DFT results

r2SCAN meta-GGA gives SrAuSn2 (space group Cmcm) a density of 7.84 g/cm³.
r2SCAN meta-GGA predicts that Zn2MgO3 (space group P63mc, #186) has a density of 4.76 g/cm³, an energy above competing phases of 36 meV/atom and a cohesive energy of 4.24 eV/atom.
r2SCAN meta-GGA gives BiCuSr (space group P63/mmc, #194) a density of 7.20 g/cm³, a cohesive energy of 3.30 eV/atom and a states at Fermi level of 0.01 per eV per atom.
r2SCAN+rVV10 gives melt-quenched amorphous Hf23.3La9.2Si5.6Al2O29.9N29.9 (remark: a learned potential made the glass) a density of 7.91 g/cm³.